1. beta-V2N: HSE lowest zone-center optical phonon frequency (negative if imaginary) 215.5 cm^-1